{"compound": "chalcopyrite SnZnP2", "measured": "static permittivity = 10 (chalcopyrite, 300 K)", "method": "r2SCAN meta-GGA", "low-frequency dielectric constant": 13}
{"compound": "ZrMgLi3N3", "space_group": "#160", "method": "r2SCAN meta-GGA", "low-frequency dielectric constant": 32}
{"compound": "AuScO2", "space_group": "R-3m", "method": "r2SCAN meta-GGA", "low-frequency dielectric constant": 14}
{"compound": "AlLiF4", "space_group": "#14", "method": "DFT (PBEsol)", "low-frequency dielectric constant": 7}
{"compound": "wurtzite AlP", "space_group": "#186", "system": "-2% [1-100] uniaxial strain", "measured": "unstrained AlP (zincblende, F-43m): static permittivity = 9.8", "method": "DFT (PBEsol)", "low-frequency dielectric constant": 11}
{"compound": "NaI2F", "space_group": "#187", "method": "r2SCAN meta-GGA", "low-frequency dielectric constant": 15}
{"compound": "TlReO4", "space_group": "P-4", "method": "r2SCAN meta-GGA", "low-frequency dielectric constant": 10}
{"compound": "NiK2As2", "space_group": "#63", "method": "r2SCAN+rVV10", "low-frequency dielectric constant": 12}
{"compound": "half-Heusler ZnLiP", "measured": "static permittivity = 9.6 (zincblende)", "method": "DFT (PBEsol)", "low-frequency dielectric constant": 15}
{"compound": "ScInGaN3", "space_group": "P3m1", "method": "DFT (PBEsol)", "low-frequency dielectric constant": 47}
{"compound": "W3Sr2Rb2O12", "space_group": "#5", "method": "r2SCAN meta-GGA", "low-frequency dielectric constant": 7}
{"compound": "K2SiP2", "space_group": "#72", "method": "r2SCAN+rVV10", "low-frequency dielectric constant": 9}